DFT results

When Cs$_{2}$Pt$_{3}$S$_{4}$ in #69 is calculated with HSE06 hybrid DFT, the cell volume (36 atoms) is 1007 Å³.